Task: estimate the r2SCAN result for Mg1 O8 Pb2 Pu1 (Cmmm).
Answer: average volume per atom 13.6 Å³/atom

Q: What does r²SCAN+rVV10 with HSE06 band edges give for MgSe(100) (Fm-3m) on top of BaTiO3(11-20) (R3m)?
A: The valence band offset (MgSe relative to BaTiO3) is 2.85 eV and the conduction band offset (MgSe relative to BaTiO3) is 1.72 eV.

Q: What does r²SCAN+rVV10 give for I-42d ZnGeAs2(110) on P-4m2 InGaP2(100) [zincblende (110)] (remark: not checked against measurements)?
A: The valence band offset (ZnGeAs2 relative to InGaP2) is 0.43 eV and the conduction band offset (ZnGeAs2 relative to InGaP2) is -0.36 eV.

Task: estimate the r²SCAN+rVV10 result for Al2 Ca1 Cl8 (I4_1/acd).
Answer: electric field gradient Vzz at Ca 1.95 ×10²¹ V/m², EFG asymmetry parameter η at the Ca site 0.00, unsigned quadrupole coupling constant (QCC) of Ca 1.92 MHz, max. NQR freq. (Ca) 0.412 MHz, electric field gradient Vzz at Al -1.07 ×10²¹ V/m² and EFG asymmetry parameter η at the Al site 0.48

Task: estimate the r2SCAN result for B1 Ru1 Sr1 (P4/nmm).
Answer: superconducting transition temperature for μ* = 0.10 0.24 K and superconducting transition temperature for μ* = 0.16 0.00 K

Task: estimate the r2SCAN result for a K1 Li1 O2 Zn1(20-1) slab (C2/m).
Answer: specific surface energy 0.46 J m-2

Task: estimate the Boltzmann equation in r²SCAN+rVV10 result for As2 Ca1 Mg2 (P-3m1).
Answer: lattice thermal conductivity anisotropy ratio κ_max/κ_min at 300 K (BTE, r2SCAN) 1.21, minimum over directions of the lattice thermal conductivity κl at 300 K from r2SCAN Boltzmann transport 6.42 W/mK, average frequency-normalised phonon broadening at 300 K from r2SCAN including dispersion interactions 1.0 % and lattice thermal conductivity (κxx + κyy + κzz)/3 at 300 K (r2SCAN, BTE) 7.30 W/mK

Q: What does r2SCAN give for B15 Ca1 K7 Lu2 O30 (R32)?
A: The 2p-projected electron count per B site in the occupied bands is 1.1, the mean energy of the filled boron 2p states measured from the valence band edge is -4.68 eV, the 2p-projected electron count per O site in the occupied bands is 5.0 and the mean energy of the filled oxygen 2p states measured from the valence band edge is -2.66 eV.

Q: What does r²SCAN+rVV10 shifted to the HSE06 gap give for Rb4LaU3Te8 (R-3m)?
A: The no(589 nm) is 2.22 and the n (E ∥ c, λ = 589 nm) is 2.36.

Q: What does r²SCAN+rVV10 give for an ordered In0.875Ga0.125P(110) slab (F-43m) (P-terminated, with In4P2 beneath and, on the other side, In3GaP4-terminated, with P beneath)?
A: The surface energy γ̄ (mean of top and bottom surfaces) is 0.85 J m-2 and the isotropic part of the mean tensile surface stress is 0.5 N/m.

Task: estimate the HSE06 result for WHfNbO6 (P1) (on the lattice of WHfTiO6).
Answer: electronic density of states near the Fermi level (within about 0.2 eV) 0.218 states/eV per atom

Q: What does r2SCAN give for Ta4 Ti5 W2 (P-1)?
A: The shear modulus μ is 42.7 GPa, the E is 118 GPa, the ν is 0.38, the calculated density is 11.7 g/cm^3, the bulk modulus (K) is 159 GPa and the universal elastic anisotropy (AU) is 0.27.

Q: What does r²SCAN with HSE06 band edges give for an antimony self-interstitial in rosiaite-type calcium metaantimonate (at the defect's most favorable μ limit) (remark: further charges may be stable)?
A: The defect formation energy at the valence band maximum (q = +2) is -1.92 eV and the defect formation energy at the valence band maximum (q = +1) is 0.37 eV.

Task: estimate the r2SCAN result for ordered NiGa0.75Al0.25 (R3).
Answer: PDOS(EF) of nickel 3d orbitals per eV per atom of Ni 0.37, PDOS(EF) of gallium 4s orbitals per eV per atom of Ga 0.040, PDOS(EF) of gallium 4p orbitals per eV per atom of Ga 0.20 and PDOS(EF) of aluminum 3p orbitals per eV per atom of Al 0.18

Task: estimate the HSE06 + SOC result for CB electrons in As1 Ba3 N1 (P6_3/mmc).
Answer: maximum power factor divided by relaxation time at 300 K with a Seebeck coefficient magnitude of at least 100 μV/K 6.0 ×10¹⁰ W/(m K² s) and maximum power factor divided by relaxation time at 600 K with a Seebeck coefficient magnitude of at least 100 μV/K 18 ×10¹⁰ W/(m K² s)

Q: What does r²SCAN, of the electrons alone, at long wavelengths give for Ba3 O1 Si1 (P6_3/m)?
A: The double refraction is 0.556 and the refractive index n is 3.464.